DFT results

Task: estimate the r2SCAN+rVV10 result for KRb2H3 (space group Immm, #71).
Answer: rms atomic displacement of rubidium per Cartesian direction at 298 K 0.167 angstrom, rms atomic displacement of potassium per Cartesian direction at 298 K 0.168 angstrom and rms atomic displacement of hydrogen per Cartesian direction at 298 K 0.209 angstrom

Task: estimate the optB86b-vdW result for Fe3Ru3TiHf2Si3 (space group Imm2, #44) (remark: doubtful: it includes the strain energy of another functional's geometry).
Answer: formation enthalpy -0.68 eV atom⁻¹

Task: estimate the r2SCAN result for BaBi2O6 (space group Fddd).
Answer: formation enthalpy -1.47 eV atom⁻¹

Task: estimate the r2SCAN result for amorphous Ge0.7Er0.3O1.85 on GaN (remark: a learned potential made the glass).
Answer: ρ (insulator) 5.213 g/cm^3 and relative permittivity of the insulating film at optical frequencies 3.009

Q: What does r2SCAN give for Mg2PtGe (space group P21/m)?
A: The ρλ along the worst axis is 18.1 ×10⁻¹⁶ Ω m².

Task: estimate the r2SCAN result for InPtPdMn (space group I-4m2, #119).
Answer: calculated VBM–CBM gap 0.00 eV

Q: What does r2SCAN+U give for Ni2MgO4 (space group P-1, #2)?
A: The me* (DOS) is 6.1 m_0, the CB effective density of states at 300 K is 3.8e+20 cm⁻³, the energy separation to the next conduction band of the same spin is 0.33 eV, the effective hole mass is 2.8 m_0, the m*_DOS,h is 3.2 m_0 and the valence-band effective DOS at 300 K is 1.5e+20 cm⁻³.

Q: What does r2SCAN+U shifted to the HSE06 gap give for FeMnLa2O6 (space group P-1, #2)?
A: The index of refraction at 589 nm along a principal axis tilted 53° from b is 3.57, the refractive index at 13° from [001] at a wavelength of 589 nm is 3.60 and the refractive index n at 28° from [100] (λ = 589 nm) is 3.87.